r2SCAN meta-GGA predicts that Fe2Ni6Ir (C2/m) has a convex hull distance ΔE_hull of 53 meV per atom, an atomisation energy per atom of 4.99 eV per atom, a density of states at the Fermi level of 0.78 per eV per atom, an unrenormalized Sommerfeld coefficient γ0 of 16.47 mJ/(mol K²), a D_calc of 10.66 g/cm^3 and a heat of formation with spin-orbit effects included of -0.065 eV per atom.

PBEsol+DMFT predicts that CV2Zr (Cmcm) has an electronic specific-heat coefficient γ of 7.700 mJ/(mol K²).

r2SCAN meta-GGA gives RuTi2Zr (Immm) a convex hull distance ΔE_hull of 49 meV per atom, an atomisation energy per atom of 5.72 eV per atom, a density of states at the Fermi level of 1.00 per eV per atom, an unrenormalized Sommerfeld coefficient γ0 of 9.40 mJ/(mol K²) and a D_calc of 6.94 g/cm^3.

PBEsol+DMFT gives 2H-vanadium ditelluride (VTe2) an electronic specific-heat coefficient γ of 21.165 mJ/(mol K²).

r2SCAN+rVV10 predicts that BaBiCd2Sb (P3m1) has a convex hull distance ΔE_hull of 3 meV per atom, an atomisation energy per atom of 2.65 eV per atom, a density of states at the Fermi level of 0.018 per eV per atom, an unrenormalized Sommerfeld coefficient γ0 of 0.20 mJ/(mol K²), a D_calc of 6.96 g/cm^3 and a heat of formation with spin-orbit effects included of -0.603 eV per atom.

r2SCAN meta-GGA gives Ir4MnRh (C2/m) a convex hull distance ΔE_hull of 24 meV per atom, an atomisation energy per atom of 6.35 eV per atom, a density of states at the Fermi level of 0.87 per eV per atom, an unrenormalized Sommerfeld coefficient γ0 of 12.36 mJ/(mol K²), a D_calc of 18.37 g/cm^3 and a heat of formation with spin-orbit effects included of -0.163 eV per atom.

r2SCAN meta-GGA predicts that Ag4Ga (I4/m) has a convex hull distance ΔE_hull of 22 meV per atom, an atomisation energy per atom of 2.86 eV per atom, a density of states at the Fermi level of 0.27 per eV per atom, an unrenormalized Sommerfeld coefficient γ0 of 3.15 mJ/(mol K²) and a D_calc of 9.78 g/cm^3.

PBEsol+DMFT predicts that AlCoGe (Pnma) has an electronic specific-heat coefficient γ of 5.724 mJ/(mol K²).